Calculated properties

Compound  Symmetry  Method  Result
URb₂O₂S₂  No. 12  r2SCAN+rVV10  mean atoms-in-molecules (AIM) basin volume for Rb 26.7 Å3; mean atoms-in-molecules (AIM) basin volume for U 16.5 Å3; mean atoms-in-molecules (AIM) basin volume for O 16.5 Å3; mean atoms-in-molecules (AIM) basin volume for S 34.1 Å3
AuPd₅La₈  No. 82  DFT (r2SCAN)  mean atoms-in-molecules (AIM) basin volume for La 24.9 Å3; mean atoms-in-molecules (AIM) basin volume for Pd 31.8 Å3; mean atoms-in-molecules (AIM) basin volume for Au 34.8 Å3
Ni2Rh2GeSi  P4mm  DFT (r2SCAN)  mean atoms-in-molecules (AIM) basin volume for Ni 10.6 Å3; mean atoms-in-molecules (AIM) basin volume for Rh 15.9 Å3; mean atoms-in-molecules (AIM) basin volume for Ge 12.2 Å3; mean atoms-in-molecules (AIM) basin volume for Si 9.8 Å3
SeS  No. 70  r2SCAN+rVV10  mean atoms-in-molecules (AIM) basin volume for Se 32.6 Å3; mean atoms-in-molecules (AIM) basin volume for S 29.5 Å3